Simulation summary

Formula	Symmetry	Method	Bulk modulus [GPa]
Ba3Se2S	Immm	r2SCAN+rVV10	42
NbTaTiC3	Imm2	r²SCAN	305
Co7Zr4Si6	Im-3m	r²SCAN	189
MnCdBr4	R-3m	r2SCAN+U+rVV10	22
IrLaAsO	P4/nmm	MACE-MPA-0 (machine-learned potential)	117
Bi3CaS6	P21/m	r2SCAN+rVV10	44
CoFe3Ti12	C2/m	MACE-MPA-0 (machine-learned potential)	146
Sm3ErO6	Ia-3	r²SCAN	145
AgYSrSSe2	Cmcm	PET-OMat-S+D3(BJ) (machine-learned potential)	55
Sc6GeSb2Se3	C2/m	r²SCAN	76
In2Rh3Sc2	R-3m	GGA-PBEsol	129
InNiZr	P-62m	r²SCAN	136
Zr2Mg	R-3m	r²SCAN	72
RuNb2	I4/mmm	GGA-PBEsol	232
Ni4Ti3As4	Pm	r²SCAN	152
AgHg2InTe4	I-42m	r²SCAN	41